DFT results

[HSE06 with spin–orbit coupling] PO2F in P2_12_12_1, positive charge carriers (holes): highest power factor over relaxation time (300 K) = 18 ×10¹⁰ W/(m K² s), highest power factor over relaxation time (600 K) = 23 ×10¹⁰ W/(m K² s), highest power factor over relaxation time (900 K) = 23 ×10¹⁰ W/(m K² s)
[r²SCAN+rVV10 with HSE06 band edges] Rb2AgNbS4 in Fddd, sulfur monovacancy (V_S) (remark: further charges may be stable): unpaired electrons (charge +1) = 1, unpaired electrons (charge 0) = 0.00
[BEEF-vdW, on RPBE's structures] (105) ThSi2-type YSi2 surface in I4_1/amd: adsorption energy of H by BEEF-vdW = 0.20 eV, adsorption energy of CO by BEEF-vdW = -0.67 eV, adsorption energy of H less that of CO by BEEF-vdW = 0.87 eV
[r2SCAN] BaAlO2(O2) in P-3m1: volume = 11.9 Å³/atom
[r²SCAN+rVV10 with HSE06 band edges] monoclinic SiAs in C2/m, Si vacancy, site 4i at 0.37 0 0.59, in the growth that favours it most (remark: further charges may be stable): formation energy with Fermi level in mid gap = 2.11 eV
[r²SCAN+U] KHg2Np3Cl12 in C2/m: volume = 46.4 Å³/atom
[r2SCAN] Pd2AgBi in P4/mmm: states at the Fermi level per eV per atom of its element (Pd 4d) = 0.25, states at the Fermi level per eV per atom of its element (Ag 4d) = 0.036, states at the Fermi level per eV per atom of its element (Bi 6s) = 0.066, states at the Fermi level per eV per atom of its element (Bi 6p) = 0.34
[r²SCAN+U] CuCoGaO4 in Imma, at 600 K: frequency below which heat is carried (50%) = 72 cm-1, frequency below which heat is carried (90%) = 178 cm-1